First-principles data

r²SCAN gives ZrPt$_{5}$As (P4/mmm) a size of the As NMR quadrupolar coupling C$_{Q}$ of 31.5 MHz and a maximum arsenic nuclear quadrupole resonance (NQR) frequency of 15.7 MHz.
r²SCAN predicts that LaCoCuGa$_{2}$ (P4/nmm) has a size of the Co NMR quadrupolar coupling C$_{Q}$ of 14.6 MHz, a maximum cobalt nuclear quadrupole resonance (NQR) frequency of 3.13 MHz, a Cu-site V$_{zz}$ of 1.90 ×10²¹ V/m², a Cu quadrupolar asymmetry parameter η$_{Q}$ of 0.00, a size of the Cu NMR quadrupolar coupling C$_{Q}$ of 10.1 MHz and a maximum copper nuclear quadrupole resonance (NQR) frequency of 5.06 MHz.
r²SCAN predicts that La$_{2}$Co$_{2}$SnC (Immm) has a size of the Co NMR quadrupolar coupling C$_{Q}$ of 15.8 MHz, a maximum cobalt nuclear quadrupole resonance (NQR) frequency of 3.09 MHz, a Sn-site V$_{zz}$ of -11.5 ×10²¹ V/m², a Sn quadrupolar asymmetry parameter η$_{Q}$ of 0.08, a C-site V$_{zz}$ of -3.42 ×10²¹ V/m² and a C quadrupolar asymmetry parameter η$_{Q}$ of 0.11.
r²SCAN gives Li$_{2}$BeGeO$_{4}$ (I-4) a size of the Ge NMR quadrupolar coupling C$_{Q}$ of 3.41 MHz, a maximum germanium nuclear quadrupole resonance (NQR) frequency of 0.569 MHz, an O-site V$_{zz}$ of 8.82 ×10²¹ V/m², an O quadrupolar asymmetry parameter η$_{Q}$ of 0.33, a size of the O NMR quadrupolar coupling C$_{Q}$ of 5.46 MHz and a maximum oxygen nuclear quadrupole resonance (NQR) frequency of 1.60 MHz.
r²SCAN predicts that ThCr2Si2-type PrNi$_{2}$As$_{2}$ has a size of the As NMR quadrupolar coupling C$_{Q}$ of 115 MHz and a maximum arsenic nuclear quadrupole resonance (NQR) frequency of 57.3 MHz.
r²SCAN predicts that HfMoN (P4/nmm) has a size of the Mo NMR quadrupolar coupling C$_{Q}$ of 1.60 MHz, a maximum molybdenum nuclear quadrupole resonance (NQR) frequency of 0.480 MHz, a N-site V$_{zz}$ of 1.42 ×10²¹ V/m², a N quadrupolar asymmetry parameter η$_{Q}$ of 0.00, a size of the N NMR quadrupolar coupling C$_{Q}$ of 0.701 MHz and a maximum nitrogen nuclear quadrupole resonance (NQR) frequency of 0.526 MHz.
r²SCAN+rVV10 gives C$_{32}$H$_{24}$N$_{2}$O$_{2}$ (P-1) a size of the N NMR quadrupolar coupling C$_{Q}$ of 3.72 MHz and a maximum nitrogen nuclear quadrupole resonance (NQR) frequency of 2.92 MHz.
r²SCAN predicts that Ti3NiRh2Ga3 (P-62m) has a size of the Ni NMR quadrupolar coupling C$_{Q}$ of 6.91 MHz, a maximum nickel nuclear quadrupole resonance (NQR) frequency of 3.46 MHz, a Rh-site V$_{zz}$ of 11.5 ×10²¹ V/m², a Rh quadrupolar asymmetry parameter η$_{Q}$ of 0.00, a Ga-site V$_{zz}$ of 5.55 ×10²¹ V/m² and a Ga quadrupolar asymmetry parameter η$_{Q}$ of 0.34.
r²SCAN predicts that LiSiBO$_{4}$ (I-4) has a size of the O NMR quadrupolar coupling C$_{Q}$ of 5.39 MHz and a maximum oxygen nuclear quadrupole resonance (NQR) frequency of 1.55 MHz.
r²SCAN predicts that BaNd2Sc2O7 (P42/mnm) has a size of the Sc NMR quadrupolar coupling C$_{Q}$ of 12.8 MHz and a maximum scandium nuclear quadrupole resonance (NQR) frequency of 2.71 MHz.
r²SCAN gives tetragonal NaGdRe4O16·4H2O (P-4n2, no. 118) a size of the Gd NMR quadrupolar coupling C$_{Q}$ of 296 MHz, a maximum gadolinium nuclear quadrupole resonance (NQR) frequency of 157 MHz, a Re-site V$_{zz}$ of 8.51 ×10²¹ V/m², a Re quadrupolar asymmetry parameter η$_{Q}$ of 0.15, a size of the Re NMR quadrupolar coupling C$_{Q}$ of 399 MHz and a maximum rhenium nuclear quadrupole resonance (NQR) frequency of 119 MHz.
r²SCAN predicts that Sr$_{2}$Pd$_{4}$InSn (P-3m1) has a size of the In NMR quadrupolar coupling C$_{Q}$ of 344 MHz, a maximum indium nuclear quadrupole resonance (NQR) frequency of 57.3 MHz, a Sn-site V$_{zz}$ of 18.1 ×10²¹ V/m² and a Sn quadrupolar asymmetry parameter η$_{Q}$ of 0.00.
r²SCAN gives Y2Rh2ZnAl (Ibam) a size of the Zn NMR quadrupolar coupling C$_{Q}$ of 5.79 MHz, a maximum zinc nuclear quadrupole resonance (NQR) frequency of 1.53 MHz, an Al-site V$_{zz}$ of -1.27 ×10²¹ V/m², an Al quadrupolar asymmetry parameter η$_{Q}$ of 0.77, a size of the Al NMR quadrupolar coupling C$_{Q}$ of 4.52 MHz and a maximum aluminum nuclear quadrupole resonance (NQR) frequency of 1.24 MHz.
r²SCAN gives La$_{2}$Ni$_{3}$AlSn$_{4}$ (P-4m2) a size of the Al NMR quadrupolar coupling C$_{Q}$ of 5.22 MHz and a maximum aluminum nuclear quadrupole resonance (NQR) frequency of 1.57 MHz.
r²SCAN gives CuAsSe (P-3m1) a size of the As NMR quadrupolar coupling C$_{Q}$ of 126 MHz, a maximum arsenic nuclear quadrupole resonance (NQR) frequency of 62.9 MHz, a Se-site V$_{zz}$ of 41.8 ×10²¹ V/m² and a Se quadrupolar asymmetry parameter η$_{Q}$ of 0.00.
r²SCAN predicts that K$_{2}$Pd(OH)$_{6}$ (R-3) has a size of the O NMR quadrupolar coupling C$_{Q}$ of 8.64 MHz, a maximum oxygen nuclear quadrupole resonance (NQR) frequency of 2.45 MHz, a H-site V$_{zz}$ of 3.70 ×10²¹ V/m², a H quadrupolar asymmetry parameter η$_{Q}$ of 0.07, a size of the H NMR quadrupolar coupling C$_{Q}$ of 0.256 MHz and a maximum hydrogen nuclear quadrupole resonance (NQR) frequency of 0.196 MHz.